Simulation summary

PBE predicts that wurtzite InSb (space group P6_3mc, no. 186) has a cell volume (4 atoms) of 146.1 Å³ and a volume per atom of 36.52 Å³. r2SCAN gives BaMgSi (space group I41md) a cell volume V of 365.9 Å³ and a number of formula units Z of 4. r2SCAN predicts that CaO12Pu3Rb4 (space group Im-3m, no. 229) has a unit cell volume of 635.2 Å³, a number of formula units Z of 2 and a volume per atom of 15.88 Å³. PET-OMATPES (a learned potential that was trained on r2SCAN), at its own relaxed structure and not DFT's predicts that NiO4S (space group Cmcm, no. 63) has a unit-cell volume (Z = 4) of 253.0 Å³ and a volume per atom of 10.54 Å³.